Calculated properties

TcNa2O4 (Fd-3m, No. 227) / DFT (r2SCAN) / energy above hull (E_hull): 0.0 meV/atom / cohesive energy Ec: 4.61 eV per atom / density of states at the Fermi level: 0.39 per eV per atom / unrenormalized Sommerfeld coefficient γ0: 6.44 mJ/(mol K²) / density ρ: 3.73 g/cm3
BiBa6Te2I3 (C2/m, No. 12) / r2SCAN+rVV10 / energy above hull (E_hull): 0.0 meV/atom / cohesive energy Ec: 3.89 eV per atom / density of states at the Fermi level: 0.38 per eV per atom / unrenormalized Sommerfeld coefficient γ0: 10.8 mJ/(mol K²) / density ρ: 5.33 g/cm3 / SOC-corrected formation energy: -1.776 eV per atom
Ti5Hf5Si6 (Amm2, No. 38) / DFT (r2SCAN) / energy above hull (E_hull): 3 meV/atom / cohesive energy Ec: 6.05 eV per atom / density of states at the Fermi level: 0.42 per eV per atom / unrenormalized Sommerfeld coefficient γ0: 15.7 mJ/(mol K²) / density ρ: 8.09 g/cm3 / SOC-corrected formation energy: -0.853 eV per atom
AlRh3Mg2 (Cmmm, No. 65) / DFT (r2SCAN) / energy above hull (E_hull): 2 meV/atom / cohesive energy Ec: 4.64 eV per atom / density of states at the Fermi level: 0.35 per eV per atom / unrenormalized Sommerfeld coefficient γ0: 4.98 mJ/(mol K²) / density ρ: 7.52 g/cm3
InNi2Ba6 (Immm, No. 71) / DFT (r2SCAN) / energy above hull (E_hull): 84 meV/atom / cohesive energy Ec: 2.74 eV per atom / density of states at the Fermi level: 0.83 per eV per atom / unrenormalized Sommerfeld coefficient γ0: 17.73 mJ/(mol K²) / density ρ: 4.79 g/cm3
OsTh2Si3 (Fmmm, No. 69) / DFT (r2SCAN) / energy above hull (E_hull): 0.0 meV/atom / cohesive energy Ec: 6.47 eV per atom / density of states at the Fermi level: 0.52 per eV per atom / unrenormalized Sommerfeld coefficient γ0: 7.38 mJ/(mol K²) / density ρ: 9.86 g/cm3 / SOC-corrected formation energy: -0.807 eV per atom
Ga4Pt3IrY2 (P-4m2, No. 115) / DFT (r2SCAN) / energy above hull (E_hull): 5 meV/atom / cohesive energy Ec: 5.38 eV per atom / density of states at the Fermi level: 0.57 per eV per atom / unrenormalized Sommerfeld coefficient γ0: 13.3 mJ/(mol K²) / density ρ: 11.27 g/cm3 / SOC-corrected formation energy: -0.990 eV per atom
Cr4Y2Ge3C3 (C2/c, No. 15) / DFT (r2SCAN) / energy above hull (E_hull): 28 meV/atom / cohesive energy Ec: 5.04 eV per atom / density of states at the Fermi level: 0.19 per eV per atom / unrenormalized Sommerfeld coefficient γ0: 5.4 mJ/(mol K²) / density ρ: 6.44 g/cm3
AuFe4Ti5 (P4/mmm, No. 123) / DFT (r2SCAN) / energy above hull (E_hull): 30 meV/atom / cohesive energy Ec: 4.81 eV per atom / density of states at the Fermi level: 0.67 per eV per atom / unrenormalized Sommerfeld coefficient γ0: 15.9 mJ/(mol K²) / density ρ: 7.72 g/cm3 / SOC-corrected formation energy: -0.263 eV per atom
IrRh3Ca2Si4 (P-4m2, No. 115) / DFT (r2SCAN) / energy above hull (E_hull): 82 meV/atom / cohesive energy Ec: 5.59 eV per atom / density of states at the Fermi level: 0.43 per eV per atom / unrenormalized Sommerfeld coefficient γ0: 10.2 mJ/(mol K²) / density ρ: 6.92 g/cm3 / SOC-corrected formation energy: -0.954 eV per atom
Y2ScInN (P4/mmm) / DFT (r2SCAN) / energy above hull (E_hull): 23 meV/atom / cohesive energy Ec: 5.08 eV per atom / density of states at the Fermi level: 0.46 per eV per atom / unrenormalized Sommerfeld coefficient γ0: 5.45 mJ/(mol K²) / density ρ: 5.62 g/cm3
InTi4Hf (Cmmm, No. 65) / DFT (r2SCAN) / energy above hull (E_hull): 45 meV/atom / cohesive energy Ec: 4.67 eV per atom / density of states at the Fermi level: 0.91 per eV per atom / unrenormalized Sommerfeld coefficient γ0: 12.90 mJ/(mol K²) / density ρ: 7.14 g/cm3 / SOC-corrected formation energy: -0.093 eV per atom
PtPdY (Cmcm, No. 63) / DFT (r2SCAN) / energy above hull (E_hull): 41 meV/atom / cohesive energy Ec: 5.69 eV per atom / density of states at the Fermi level: 0.29 per eV per atom / unrenormalized Sommerfeld coefficient γ0: 2.04 mJ/(mol K²) / density ρ: 11.41 g/cm3 / SOC-corrected formation energy: -1.037 eV per atom
AlCoTi (P-62m, No. 189) / DFT (r2SCAN) / energy above hull (E_hull): 87 meV/atom / cohesive energy Ec: 4.80 eV per atom / density of states at the Fermi level: 0.61 per eV per atom / unrenormalized Sommerfeld coefficient γ0: 4.35 mJ/(mol K²) / density ρ: 5.42 g/cm3
Au2MgCa8 (C2/m, No. 12) / DFT (r2SCAN) / energy above hull (E_hull): 42 meV/atom / cohesive energy Ec: 2.63 eV per atom / density of states at the Fermi level: 0.70 per eV per atom / unrenormalized Sommerfeld coefficient γ0: 18.0 mJ/(mol K²) / density ρ: 3.31 g/cm3 / SOC-corrected formation energy: -0.351 eV per atom
La6RhZn (I4/mmm) / DFT (r2SCAN) / energy above hull (E_hull): 76 meV/atom / cohesive energy Ec: 4.06 eV per atom / density of states at the Fermi level: 0.91 per eV per atom / unrenormalized Sommerfeld coefficient γ0: 17.20 mJ/(mol K²) / density ρ: 6.65 g/cm3
InNi6Sc12 (Im-3, No. 204) / DFT (r2SCAN) / energy above hull (E_hull): 13 meV/atom / cohesive energy Ec: 4.52 eV per atom / density of states at the Fermi level: 0.88 per eV per atom / unrenormalized Sommerfeld coefficient γ0: 39.3 mJ/(mol K²) / density ρ: 4.56 g/cm3
PdNiY3 (C2/m, No. 12) / DFT (r2SCAN) / energy above hull (E_hull): 73 meV/atom / cohesive energy Ec: 4.68 eV per atom / density of states at the Fermi level: 0.78 per eV per atom / unrenormalized Sommerfeld coefficient γ0: 9.20 mJ/(mol K²) / density ρ: 6.04 g/cm3
In2NiMg (Cmcm, No. 63) / DFT (r2SCAN) / energy above hull (E_hull): 16 meV/atom / cohesive energy Ec: 2.97 eV per atom / density of states at the Fermi level: 0.34 per eV per atom / unrenormalized Sommerfeld coefficient γ0: 3.20 mJ/(mol K²) / density ρ: 6.78 g/cm3
Sc5Mg3 (P4/mmm) / DFT (r2SCAN) / energy above hull (E_hull): 5 meV/atom / cohesive energy Ec: 3.19 eV per atom / density of states at the Fermi level: 0.59 per eV per atom / unrenormalized Sommerfeld coefficient γ0: 11.20 mJ/(mol K²) / density ρ: 2.58 g/cm3
Ca4Sr4Ba5 (Cm, No. 8) / DFT (r2SCAN) / energy above hull (E_hull): 13 meV/atom / cohesive energy Ec: 1.98 eV per atom / density of states at the Fermi level: 0.70 per eV per atom / unrenormalized Sommerfeld coefficient γ0: 21.4 mJ/(mol K²) / density ρ: 2.73 g/cm3
Sn2V5Ti (P-4m2, No. 115) / DFT (r2SCAN) / energy above hull (E_hull): 67 meV/atom / cohesive energy Ec: 4.49 eV per atom / density of states at the Fermi level: 0.53 per eV per atom / unrenormalized Sommerfeld coefficient γ0: 10.08 mJ/(mol K²) / density ρ: 6.90 g/cm3 / SOC-corrected formation energy: -0.167 eV per atom
Sn2CuNi (P-3m1, No. 164) / DFT (r2SCAN) / energy above hull (E_hull): 11 meV/atom / cohesive energy Ec: 3.88 eV per atom / density of states at the Fermi level: 0.37 per eV per atom / unrenormalized Sommerfeld coefficient γ0: 3.52 mJ/(mol K²) / density ρ: 8.43 g/cm3 / SOC-corrected formation energy: -0.106 eV per atom
InZnCu6 (P-6m2, No. 187) / DFT (r2SCAN) / energy above hull (E_hull): 35 meV/atom / cohesive energy Ec: 3.42 eV per atom / density of states at the Fermi level: 0.28 per eV per atom / unrenormalized Sommerfeld coefficient γ0: 5.28 mJ/(mol K²) / density ρ: 9.05 g/cm3
Rh3Ca2Sb (R-3m, No. 166) / DFT (r2SCAN) / energy above hull (E_hull): 0.0 meV/atom / cohesive energy Ec: 4.53 eV per atom / density of states at the Fermi level: 0.52 per eV per atom / unrenormalized Sommerfeld coefficient γ0: 7.32 mJ/(mol K²) / density ρ: 7.43 g/cm3 / SOC-corrected formation energy: -0.686 eV per atom
Ti6InGa (Pm-3) / DFT (r2SCAN) / energy above hull (E_hull): 28 meV/atom / cohesive energy Ec: 4.41 eV per atom / density of states at the Fermi level: 1.07 per eV per atom / unrenormalized Sommerfeld coefficient γ0: 20.24 mJ/(mol K²) / density ρ: 5.71 g/cm3
Zn6Cu6Hf (Immm, No. 71) / DFT (r2SCAN) / energy above hull (E_hull): 24 meV/atom / cohesive energy Ec: 3.09 eV per atom / density of states at the Fermi level: 0.43 per eV per atom / unrenormalized Sommerfeld coefficient γ0: 13.1 mJ/(mol K²) / density ρ: 9.12 g/cm3 / SOC-corrected formation energy: -0.127 eV per atom
Cu3AgZn4 (P4/mmm) / DFT (r2SCAN) / energy above hull (E_hull): 41 meV/atom / cohesive energy Ec: 2.62 eV per atom / density of states at the Fermi level: 0.24 per eV per atom / unrenormalized Sommerfeld coefficient γ0: 4.48 mJ/(mol K²) / density ρ: 8.78 g/cm3
Al4Ir5Ti (P4/mmm, No. 123) / DFT (r2SCAN) / energy above hull (E_hull): 15 meV/atom / cohesive energy Ec: 6.51 eV per atom / density of states at the Fermi level: 0.22 per eV per atom / unrenormalized Sommerfeld coefficient γ0: 5.1 mJ/(mol K²) / density ρ: 13.51 g/cm3 / SOC-corrected formation energy: -1.014 eV per atom
Pu3NaBr8 (R-3m, No. 166) / r2SCAN+rVV10 / energy above hull (E_hull): 30 meV/atom / cohesive energy Ec: 3.87 eV per atom / density of states at the Fermi level: 0.60 per eV per atom / unrenormalized Sommerfeld coefficient γ0: 16.9 mJ/(mol K²) / density ρ: 5.76 g/cm3 / SOC-corrected formation energy: -1.794 eV per atom
Al2Ir2CoFeTi2 (P-4m2, No. 115) / DFT (r2SCAN) / energy above hull (E_hull): 0.0 meV/atom / cohesive energy Ec: 5.87 eV per atom / density of states at the Fermi level: 0.15 per eV per atom / unrenormalized Sommerfeld coefficient γ0: 2.72 mJ/(mol K²) / density ρ: 10.13 g/cm3 / SOC-corrected formation energy: -0.839 eV per atom
Cu2Pd5Mg (I4/mmm, No. 139) / DFT (r2SCAN) / energy above hull (E_hull): 35 meV/atom / cohesive energy Ec: 4.02 eV per atom / density of states at the Fermi level: 0.63 per eV per atom / unrenormalized Sommerfeld coefficient γ0: 11.76 mJ/(mol K²) / density ρ: 9.99 g/cm3